Simulation summary

compound	symmetry	functional	result
FrBiF6	R-3	r2SCAN+SOC	unit-cell volume (hexagonal axes, 24 atoms) 470.5 Å³
zinc ruthenium arsenide ZnRuAs	P4/nmm	DFT-LDA	unit-cell volume 91.96 Å³; number of formula units Z 2